CsCu2I3 (Cmcm) | HSEsol | unit-cell volume: 823.0 Å³ | number of atoms in the cell: 24
tetragonal Pb₂FeO₂F₂ (I4/mmm) | DFT-r2SCAN | cell volume (14 atoms): 217.1 Å³ | volume per atom: 15.51 Å³
ErCu2ScTe4 (P2/m) | r2SCAN+rVV10 | unit cell volume (Z = 1): 211.5 Å³ | volume per atom: 26.44 Å³
trigonal AgInMo₂O₈ (P3̄m1) | DFT-r2SCAN | unit-cell volume: 191.6 Å³ | number of atoms in the cell: 12
rhombohedral Mg₂AuN (R3̄m) | DFT-PBEsol | unit cell volume (hexagonal axes): 171.6 Å³ | number of atoms in the cell: 12 | volume per atom: 14.30 Å³
orthorhombic ordered Ta₀.₅Nb₀.₅W₆ (Cmmm) | AM05 | volume of the conventional unit cell: 440.1 Å³ | number of atoms in the cell: 28 | volume per atom: 15.72 Å³
zincblende CdSe (F4̄3m) | bond-order (force field) | unit cell volume: 220.8 Å³ | number of atoms in the cell: 8
LiSn2As2 (R-3m) | B3LYP | conventional cell volume (hexagonal axes): 386.6 Å³ | number of atoms in the cell: 15
trigonal CaAu₂AgZn₂ (P3̄m1) | PET-OMAD-S (machine-learned potential) | unit-cell volume (6 atoms): 110.9 Å³
orthorhombic CTe₂ (Cmce) | r2SCAN+D3(BJ) | unit cell volume (Z = 4): 410.1 Å³
Zr3Ru2NbN6 (P3m1) | MACE-MPA-0 (machine-learned potential) | unit-cell volume (Z = 1): 136.1 Å³
orthorhombic GaTaO₄ (Pbcn) | DFT-r2SCAN | cell volume V: 253.2 Å³ | number of atoms in the cell: 24
cubic BaSnO3 (Pm-3m) | CHGNet 0.3.0 (machine-learned potential) | unit cell volume (Z = 1): 73.44 Å³ | volume per atom: 14.69 Å³
monoclinic SnSi₅Ge₃C₃ (Pm) | GFN1-xTB (tight binding) | volume of the unit cell (Z = 1): 205.8 Å³ | volume per atom: 17.15 Å³
tetragonal CaAg₆Si₂ (P4/mmm) | DFT-PBEsol | volume of the conventional unit cell (9 atoms): 159.9 Å³
O3-type NaCrS₂ | PET-OMat-S (machine-learned potential) | cell volume (hexagonal axes): 217.0 Å³ | number of formula units Z: 3
SrAg2CuF6 (P21/c) | DFT-r2SCAN | conventional cell volume (20 atoms): 294.2 Å³
trigonal SnSc₄Se₇ (P3̄m1) | r2SCAN+rVV10 | unit-cell volume (12 atoms): 296.3 Å³
cubic ZnTe (F4̄3m) | Stillinger-Weber (force field) | unit cell volume (Z = 4): 227.1 Å³
cubic K₂NaIrF₆ (Fm3̄m) | PET-MAD-S 1.6 (machine-learned potential) | conventional cell volume (40 atoms): 587.8 Å³
cubic TbRu₄P₁₂ (Im3̄) | DFT-r2SCAN | cell volume V (34 atoms): 521.9 Å³
rhombohedral Sc₂MgHf₂ (R3̄m) | DFT-r2SCAN | conventional cell volume (hexagonal axes): 351.3 Å³ | number of formula units Z: 3
Ti2Rh9Sn (P4/mmm) | DFT-r2SCAN | unit-cell volume: 172.1 Å³ | number of atoms in the cell: 12
MnPtAgGe (F-43m) | MACE-MPA-0 (machine-learned potential) | unit cell volume: 257.0 Å³ | number of formula units Z: 4